According to r²SCAN, La₂CuAg₃Sn₄ in P-4m2, no. 115 has an electronic density of states at the Fermi level N(E_F) of 0.38 per eV per atom.